Calculated properties

Task: estimate the r2SCAN+rVV10 result for the Pt2Si(100)/ZnSiN2(100) interface.
Answer: shortest distance across 1.77 Å and interface dipole 0.21 eV

Task: estimate the r2SCAN+rVV10 result for I4/mcm Zr2Si(211) on I23 Bi12GeO20(110).
Answer: shortest distance across 1.73 Å and interface dipole 0.0554 eV

Q: What does r2SCAN+rVV10 give for the TaP(001)/LaCuO2(11-20) interface?
A: The shortest distance across is 1.92 Å and the interface dipole is 2.99 eV.

Task: estimate the r2SCAN+rVV10 result for the Ag(111)/AlF3(01-12) interface.
Answer: shortest distance across 2.56 Å and interface dipole -0.13 eV

Q: What does r2SCAN+rVV10 give for the 1T'-MoTe2(001)/Mg2Sn(111) interface?
A: The shortest distance across is 2.91 Å and the interface dipole is 1.28 eV.

Task: estimate the r2SCAN+rVV10 result for Pm-3m YAg(100) on P-1 HfZrO4(001) [baddeleyite (001)].
Answer: shortest distance across 2.25 Å and interface dipole -0.46 eV

Q: What does r2SCAN+rVV10 give for the Pd4Se(100)/SrTiN2(001) interface?
A: The shortest distance across is 2.06 Å and the interface dipole is 2.69 eV.

Q: What does r2SCAN+rVV10 give for Fm-3m Ac(100) on F-43m InAs(100)?
A: The shortest distance across is 3.06 Å.

Q: What does r2SCAN+rVV10 give for the Mo2B(101)/AlN(11-20) interface?
A: The shortest distance across is 1.57 Å and the interface dipole is 0.544 eV.

Q: What does r2SCAN+rVV10 give for the ZrPtGe(001)/rhombohedral InSe(0001) interface?
A: The shortest distance across is 2.50 Å and the interface dipole is 0.11 eV.

Task: estimate the r2SCAN+rVV10 result for Cmcm LaRh(111) on Fddd RuGa2(111).
Answer: shortest distance across 2.42 Å and interface dipole -1.84 eV

Q: What does r2SCAN+rVV10 give for the FeNi3(111)/BaAgSb(0001) interface?
A: The shortest distance across is 3.21 Å and the interface dipole is 3.68 eV.